Computed values

Hg2GeSe2S2 [P21, No. 4]
functional: r2SCAN
unit cell volume: 359.1 Å³
number of atoms in the cell: 14

VSbP [Pmm2, No. 25]
functional: r2SCAN+rVV10
unit cell volume: 1455 Å³
number of formula units Z: 26
volume per atom: 18.66 Å³

Na2AgAs [Cmcm, No. 63]
functional: r2SCAN
unit cell volume (Z = 4): 362.9 Å³

ordered In0.4Al0.2Ga0.4As [P1, No. 1]
functional: LDA
unit cell volume: 244.8 Å³
number of atoms in the cell: 10